{"compound": "LiScTe2", "space_group": "P3m1", "method": "PET-OMat-S (machine-learned potential)", "volume [A^3/atom]": 28.8}
{"compound": "spinel ZnGa2O4", "space_group": "Fd-3m", "system": "(100) surface, ending in half a plane of Zn over 2 O, from the bulk band edges", "method": "hybrid DFT (HSE06)", "surface ionization energy [eV]": 7.55}
{"compound": "Ba2CrNpS6", "space_group": "C2/m", "method": "DFT (r2SCAN)", "Ba-site V_zz [×10²¹ V/m²]": -2.66, "asymmetry parameter of the electric field gradient at Ba": 0.80, "Ba NQCC (absolute value) [MHz]": 15.2, "highest nuclear quadrupole resonance frequency of barium [MHz]": 8.37, "Cr-site V_zz [×10²¹ V/m²]": 1.13, "asymmetry parameter of the electric field gradient at Cr": 0.20}
{"compound": "CaIr2Si2", "space_group": "I4/mmm", "method": "DFT (r2SCAN)", "G-modulus [GPa]": 101, "modulus of elasticity [GPa]": 247, "Poisson ratio (ν)": 0.23, "ρ [g/cm^3]": 9.58, "bulk modulus of elasticity [GPa]": 149, "universal elastic anisotropy index": 0.25}
{"compound": "Mn2PaNbO8", "space_group": "P1", "method": "r2SCAN+U shifted to the HSE06 gap", "n(0)": 2.37, "high-frequency dielectric constant": 5.61, "real part of the complex refractive index at 589 nm": 2.47, "double refraction at long wavelengths": 0.174, "refractive-index anisotropy at 589 nm": 0.198, "Abbe number (ν_d)": 18}
{"compound": "CuGaGeTe4", "space_group": "I-4", "method": "hybrid DFT (HSE06)", "theoretical direct gap E_g^dir [eV]": 1.26, "theoretical E_g^SOC [eV]": 0.53, "theoretical minimum direct band gap with spin-orbit coupling [eV]": 0.96}
{"compound": "ordered Sn0.2Ge0.8Te0.8Se0.2", "space_group": "R3m", "method": "r2SCAN+rVV10", "ΔH_f [eV/atom]": -0.12}
{"compound": "ErAu(111) surface", "space_group": "Pm-3m", "system": "Au-terminated, with Er beneath", "method": "DFT (r2SCAN)", "WF [eV]": 3.57}
{"compound": "Sc2IrO6(001) surface", "space_group": "P42/mnm", "system": "4.7 Å film", "method": "HSEsol+SOC", "theoretical E_gap [eV]": 0.00}
{"compound": "BaAs2O6", "space_group": "C2/c", "method": "DFT (r2SCAN)", "Bader volume averaged over Ba sites [Å3]": 24.9, "Bader volume averaged over As sites [Å3]": 6.8, "Bader volume averaged over O sites [Å3]": 14.9}
{"compound": "La5YAu6", "space_group": "Immm", "method": "DFT (r2SCAN)", "N(E_F) including spin-orbit coupling [per eV per atom]": 0.65}
{"compound": "CdAl2SeTe3", "space_group": "P1", "method": "vdW-DF-cx", "theoretical E_g (direct) [eV]": 1.636}
{"compound": "tantalum(V) oxide", "space_group": "C2", "method": "r2SCAN with independent particles and HSE06's gap", "Abbe number (ν_d)": 27.8, "polarization anisotropy of the absorption onset [eV]": 0.09, "independent-particle electronic dielectric constant": 5.19, "photovoltaic efficiency limit for an absorber thickness of 500 nm [%]": 0.0, "abs. coeff. (589 nm) [per μm]": 0.00, "expt.": "Ta2O5 (phase not stated): electronic permittivity = 4.84 (from refractive index squared)"}
{"compound": "CaTcCl6", "space_group": "C2/m", "method": "r2SCAN+rVV10", "per-atom electron population of the occupied Tc(4d) states": 5.1, "occupied Tc 4d band centre relative to the VBM [eV]": -2.74, "per-atom electron population of the occupied Cl(3p) states": 5.5, "occupied Cl 3p band centre relative to the VBM [eV]": -1.99}
{"compound": "CuY2ScN", "space_group": "P4/mmm", "method": "DFT (PBEsol)", "ΔH_f [eV/atom]": -0.79}
{"compound": "ScRhPdSn", "space_group": "F-43m", "method": "DFT (r2SCAN)", "orbital-resolved DOS at E_F for Sc 3d (eV⁻¹ per Sc atom)": 0.50, "orbital-resolved DOS at E_F for Rh 4d (eV⁻¹ per Rh atom)": 0.72, "orbital-resolved DOS at E_F for Pd 4d (eV⁻¹ per Pd atom)": 0.32, "orbital-resolved DOS at E_F for Sn 5s (eV⁻¹ per Sn atom)": 0.052, "orbital-resolved DOS at E_F for Sn 5p (eV⁻¹ per Sn atom)": 0.51}
{"compound": "BaAu2GeTe2S2", "space_group": "C2", "method": "hybrid DFT (HSE06)", "theoretical direct gap E_g^dir [eV]": 1.29, "theoretical E_g^SOC [eV]": 1.26}
{"compound": "Ti4RhZn", "space_group": "P4/mmm", "method": "DFT (r2SCAN)", "remark": "metallic, and in good metals electrons carry most of the heat", "K/G": 1.94, "P-wave velocity V_P [km/s]": 6.18, "sound velocity v_T (shear mode) [km/s]": 3.41, "mean sound velocity v_m [km/s]": 3.80, "θ_D [K]": 453, "minimum lattice thermal conductivity [W/m-K]": 1.2}
{"compound": "Zr4AlBi2N2", "space_group": "P63/mmc", "method": "DFT (r2SCAN)", "ΔH_f [eV/atom]": -1.04}
{"compound": "Rh4IrCu", "space_group": "C2/m", "method": "DFT (r2SCAN)", "volume [A^3/atom]": 13.5}
{"compound": "ScPd2Al3", "space_group": "P6/mmm", "method": "DFT (r2SCAN)", "electronic density of states at the Fermi level N(E_F) [per eV per atom]": 0.38}
{"compound": "Y3Sc4S8", "space_group": "C2/m", "method": "DFT (r2SCAN)", "wavelength of the reflectance dip [nm]": 510, "dip reflectance [%]": 5}
{"compound": "C10H7ClN4", "space_group": "P-1", "method": "r2SCAN+rVV10", "m_e* (DOS) [m0]": 7.9, "300 K effective density of conduction-band states N_C [per cm³]": 5.6e+20, "gap to the next-higher conduction band [eV]": 0.03, "hole effective mass [m0]": 11, "valence-band density-of-states effective mass [m0]": 12, "N_V (300 K) [per cm³]": 1.1e+21}
{"compound": "CrCoH", "space_group": "Pmma", "method": "DFT (r2SCAN)", "closest Co–H contact distance [Å]": 1.83, "closest Cr–H contact distance [Å]": 1.91}